Computed values

CsMg2I5 (C2); GGA-PBEsol; unit cell volume (16 atoms) 688.9 Å³; volume per atom 43.06 Å³
CaLuNiH5 (I4mm); r²SCAN; unit cell volume (Z = 2) 151.5 Å³
Ba3CoN2O (P4/mmm); SevenNet-0 (machine-learned potential); unit cell volume 154.2 Å³; number of atoms in the cell 7
fluorite-type niobium dihydride (Fm-3m); PET-OMat-S (machine-learned potential); unit cell volume 96.03 Å³; number of atoms in the cell 12
CdMgPt2Al (I-4m2); r2SCAN+SOC; unit cell volume (Z = 2) 179.8 Å³; volume per atom 17.98 Å³
Na5LiO6 (R32); GGA-PBEsol; unit cell volume (hexagonal axes, Z = 3) 439.9 Å³
SmMoO4Cl (C2/m); r2SCAN+rVV10; unit cell volume (Z = 4) 500.6 Å³
CsTl2BiF6 (P2_1/c); r²SCAN; unit cell volume 451.0 Å³; number of atoms in the cell 20
Mg3ZnS4 (Pm-3m); GGA-PBE; unit cell volume 140.2 Å³; number of formula units Z 1
MgIn3 (Pm-3m); DFT-LDA; unit cell volume (Z = 1) 90.57 Å³; volume per atom 22.64 Å³
YMn2Si2 (I4/mmm); mBEEF (remark: doubtful); unit cell volume 155.9 Å³; number of atoms in the cell 10; volume per atom 15.59 Å³
EuSn(PO4)2 (C2/m); r²SCAN; unit cell volume (24 atoms) 319.2 Å³; volume per atom 13.30 Å³
bismuth oxyselenide (Bi2O2Se) (I4/mmm); PBE+D3(BJ); unit cell volume (10 atoms) 189.1 Å³
Bi3Te4 (Cmmm); HSE; unit cell volume (Z = 2) 504.9 Å³
LaPd3RhHg (R3m); MACE-MPA-0 (machine-learned potential); unit cell volume (hexagonal axes, Z = 3) 342.2 Å³
CaPd5 (F-43m); r²SCAN; unit cell volume (24 atoms) 412.8 Å³
AuCu3-type ScIn3; MACE-MPA-0 (machine-learned potential); unit cell volume 93.33 Å³; number of atoms in the cell 4
bismuth diselenide (BiSe2) (C2/m); HSE06+D3; unit cell volume 616.3 Å³; number of formula units Z 8
CoNiO2 (R-3m); RPBE; unit cell volume (hexagonal axes) 115.3 Å³; number of atoms in the cell 12
Cu2HgSiSe2S2 (Fmm2); PET-MAD-S 1.6 (machine-learned potential); unit cell volume 667.8 Å³; number of atoms in the cell 32
RbKCl2 (P4/mmm); PBE+SOC; unit cell volume 238.6 Å³; number of formula units Z 2
Ce7Ni3 (P6_3mc); r2SCAN+D3 (remark: it relaxed far from the starting structure); unit cell volume 449.0 Å³; number of formula units Z 2
Mg2SnSiAs4 (I-42m); PET-MAD-S 1.6 (machine-learned potential); unit cell volume 408.1 Å³; number of atoms in the cell 16; volume per atom 25.51 Å³
CoIr (I4_1/amd); r²SCAN; unit cell volume (Z = 4) 101.0 Å³